First-principles data

triclinic Mn7WP12O48 [P1]; r²SCAN+U; occupation n_2p per O atom 5.0; occupied O 2p band center relative to the Fermi level -3.04 eV
monoclinic PtNiLi4O6 [C2]; r²SCAN+U; occupation n_3d per Ni atom 8.0; band center ε_3d − E_VBM of occupied Ni states -4.12 eV; occupation n_5d per Pt atom 7.6; band center ε_5d − E_VBM of occupied Pt states -3.83 eV; occupation n_2p per O atom 5.0; band center ε_2p − E_VBM of occupied O states -3.33 eV
Pr3Pt4 [R-3]; DFT-r2SCAN; occupation n_5d per Pr atom 2.1; occupied Pr 5d band center relative to the Fermi level -3.08 eV; occupation n_5d per Pt atom 9.0; occupied Pt 5d band center relative to the Fermi level -3.10 eV
monoclinic Ir2Th3Ge4 [C2/m]; DFT-r2SCAN; occupation n_4s per Ge atom 1.3; occupied Ge 4s band center relative to the Fermi level -9.04 eV; occupation n_4p per Ge atom 2.8; occupied Ge 4p band center relative to the Fermi level -3.19 eV
SrNi4C [P6/mmm]; DFT-r2SCAN; occupation n_3d per Ni atom 8.8; occupied Ni 3d band center relative to the Fermi level -1.98 eV; occupation n_2p per C atom 3.6; occupied C 2p band center relative to the Fermi level -5.39 eV
triclinic C2H4N8O6 [P-1]; r²SCAN+rVV10; occupation n_2p per C atom 2.3; band center ε_2p − E_VBM of occupied C states -5.55 eV; occupation n_1s per H atom 0.5; band center ε_1s − E_VBM of occupied H states -6.11 eV; occupation n_2p per O atom 4.3; band center ε_2p − E_VBM of occupied O states -3.18 eV
orthorhombic Ti3As2 [Pnma]; DFT-r2SCAN; occupation n_3d per Ti atom 3.0; occupied Ti 3d band center relative to the Fermi level -1.93 eV; occupation n_4s per As atom 1.5; occupied As 4s band center relative to the Fermi level -11.89 eV; occupation n_4p per As atom 3.9; occupied As 4p band center relative to the Fermi level -3.99 eV
cubic SnFeNb6 [Pm-3]; DFT-r2SCAN; occupation n_5p per Sn atom 2.8; occupied Sn 5p band center relative to the Fermi level -3.45 eV
monoclinic Sc2YLi3Se6 [C2/m]; DFT-r2SCAN; occupation n_4d per Y atom 1.8; occupation n_3d per Sc atom 1.6; occupation n_4p per Se atom 4.9; band center ε_4p − E_VBM of occupied Se states -2.05 eV
Ba3Pb2(BO3)3Br [C2221]; DFT-r2SCAN; occupation n_2p per B atom 1.1; band center ε_2p − E_VBM of occupied B states -4.54 eV; occupation n_2p per O atom 5.1; band center ε_2p − E_VBM of occupied O states -2.98 eV; occupation n_4p per Br atom 5.6; band center ε_4p − E_VBM of occupied Br states -2.18 eV
tetragonal SnIr2LaAs [P4/nmm]; DFT-r2SCAN; occupation n_4p per As atom 3.4; occupied As 4p band center relative to the Fermi level -4.41 eV
monoclinic PbKB5O9 [P2_1/c]; DFT-r2SCAN; occupation n_3p per K atom 6.0; band center ε_3p − E_VBM of occupied K states -11.15 eV; occupation n_6s per Pb atom 1.9; band center ε_6s − E_VBM of occupied Pb states -4.87 eV; occupation n_6p per Pb atom 0.8; band center ε_6p − E_VBM of occupied Pb states -2.71 eV
tetragonal Al4CuPd3Ca2 [P-4m2]; DFT-r2SCAN; occupation n_4d per Pd atom 9.4; occupied Pd 4d band center relative to the Fermi level -3.80 eV; occupation n_3d per Cu atom 9.8; occupied Cu 3d band center relative to the Fermi level -3.45 eV; occupation n_3p per Al atom 2.4; occupied Al 3p band center relative to the Fermi level -2.82 eV
triclinic Mn3Cr2NbP6O24 [P1]; r²SCAN+U; occupation n_3d per Mn atom 5.1; band center ε_3d − E_VBM of occupied Mn states -2.64 eV; occupation n_3d per Cr atom 4.0; band center ε_3d − E_VBM of occupied Cr states -3.92 eV; occupation n_4d per Nb atom 2.5; band center ε_4d − E_VBM of occupied Nb states -6.54 eV
tetragonal Zn2Mg4ScY [P-4m2]; DFT-r2SCAN; occupation n_4d per Y atom 3.2; occupied Y 4d band center relative to the Fermi level -1.74 eV; occupation n_3d per Sc atom 2.4; occupied Sc 3d band center relative to the Fermi level -1.51 eV; occupation n_3d per Zn atom 10; occupied Zn 3d band center relative to the Fermi level -7.33 eV
triclinic Mg3[BPO4(OH)3]2·6H2O [P-1]; r²SCAN+rVV10; occupation n_1s per H atom 0.4; band center ε_1s − E_VBM of occupied H states -6.63 eV; occupation n_2p per B atom 1.1; band center ε_2p − E_VBM of occupied B states -5.63 eV; occupation n_3p per P atom 1.1; band center ε_3p − E_VBM of occupied P states -4.67 eV
tetragonal EuCa2AsCl3 [P4/mmm]; r²SCAN+rVV10; occupation n_5d per Eu atom 1.3; occupied Eu 5d band center relative to the Fermi level -4.88 eV; occupation n_4f per Eu atom 6.9; occupied Eu 4f band center relative to the Fermi level -0.27 eV; occupation n_4s per As atom 1.6; occupied As 4s band center relative to the Fermi level -10.80 eV
monoclinic ZnCu4Rh [C2/m]; DFT-r2SCAN; occupation n_4d per Rh atom 8.7; occupied Rh 4d band center relative to the Fermi level -2.30 eV; occupation n_3d per Cu atom 9.8; occupied Cu 3d band center relative to the Fermi level -2.95 eV; occupation n_3d per Zn atom 10; occupied Zn 3d band center relative to the Fermi level -7.49 eV
trigonal HgAcIO6 [P312]; DFT-r2SCAN; occupation n_5p per I atom 1.4; band center ε_5p − E_VBM of occupied I states -6.26 eV; occupation n_2p per O atom 4.9; band center ε_2p − E_VBM of occupied O states -2.54 eV
monoclinic AgCu7 [C2/m]; DFT-r2SCAN; occupation n_3d per Cu atom 9.8; occupied Cu 3d band center relative to the Fermi level -2.90 eV; occupation n_4d per Ag atom 9.8; occupied Ag 4d band center relative to the Fermi level -5.52 eV
monoclinic Ag2RhBa8 [C2/m]; r²SCAN+rVV10; occupation n_5p per Ba atom 6.0; occupied Ba 5p band center relative to the Fermi level -14.45 eV; occupation n_4d per Rh atom 9.1; occupied Rh 4d band center relative to the Fermi level -2.11 eV; occupation n_4d per Ag atom 9.9; occupied Ag 4d band center relative to the Fermi level -4.97 eV
rhombohedral Au2PdNiBa6 [R3]; DFT-r2SCAN; occupation n_5d per Au atom 9.8; occupied Au 5d band center relative to the Fermi level -4.75 eV
monoclinic Mo3WVTi [P2_1/m]; DFT-r2SCAN; occupation n_4d per Mo atom 5.3; occupied Mo 4d band center relative to the Fermi level -2.31 eV
hexagonal PtLuP [P-6m2]; DFT-r2SCAN; occupation n_3p per P atom 3.8; occupied P 3p band center relative to the Fermi level -4.37 eV
hexagonal AlGaTa4B2 [P-6m2]; DFT-r2SCAN; occupation n_5d per Ta atom 3.9; occupied Ta 5d band center relative to the Fermi level -2.76 eV; occupation n_4s per Ga atom 1.2; occupied Ga 4s band center relative to the Fermi level -6.34 eV; occupation n_4p per Ga atom 2.2; occupied Ga 4p band center relative to the Fermi level -2.94 eV
monoclinic Ba4GeBi [C2/c]; DFT-r2SCAN; occupation n_5p per Ba atom 6.0; occupied Ba 5p band center relative to the Fermi level -14.65 eV; occupation n_4s per Ge atom 1.8; occupied Ge 4s band center relative to the Fermi level -7.55 eV; occupation n_4p per Ge atom 4.2; occupied Ge 4p band center relative to the Fermi level -1.34 eV
orthorhombic Cd2Rb3Br3Cl4 [Immm]; r²SCAN+rVV10; occupation n_3p per Cl atom 5.7; band center ε_3p − E_VBM of occupied Cl states -1.43 eV
cubic zinc hexafluorostannate [Fm-3m]; DFT-r2SCAN; occupation n_2p per F atom 5.7; band center ε_2p − E_VBM of occupied F states -2.09 eV
CuC3N7H4 [P-1]; r²SCAN+rVV10; occupation n_3d per Cu atom 9.3; band center ε_3d − E_VBM of occupied Cu states -2.28 eV; occupation n_2p per C atom 2.7; band center ε_2p − E_VBM of occupied C states -5.70 eV; occupation n_2p per N atom 3.2; band center ε_2p − E_VBM of occupied N states -5.16 eV
tetragonal Pd2SrGeSi [I4mm]; DFT-r2SCAN; occupation n_4d per Pd atom 9.3; occupied Pd 4d band center relative to the Fermi level -3.61 eV; occupation n_4s per Ge atom 1.5; occupied Ge 4s band center relative to the Fermi level -8.79 eV; occupation n_4p per Ge atom 3.1; occupied Ge 4p band center relative to the Fermi level -3.04 eV
BaPtSn3 [I4mm]; DFT-r2SCAN; occupation n_5p per Sn atom 2.8; occupied Sn 5p band center relative to the Fermi level -3.04 eV
triclinic NH4AmHP3O10 [P-1]; r²SCAN+rVV10; occupation n_5f per Am atom 6.2; band center ε_5f − E_VBM of occupied Am states -0.41 eV; occupation n_3p per P atom 1.0; band center ε_3p − E_VBM of occupied P states -6.99 eV; occupation n_2p per O atom 4.9; band center ε_2p − E_VBM of occupied O states -4.67 eV